Simulation summary

| compound | space group | system | functional | remark | result |
|---|---|---|---|---|---|
| CdInPS | R3m | Cr replacing Cd | the study of a defect in HSE06 (with r²SCAN+rVV10's lattice and size correction) | - | defect's donor level by HSE06, below the conduction-band bottom 1.33 eV; defect's deepest level by HSE06, from the nearer band edge 0.24 eV |
| SbAlPAs | P$\bar{4}$m2 | - | DFT-PBEsol | without LO-TO splitting | highest zone-center phonon frequency 390 cm-1 |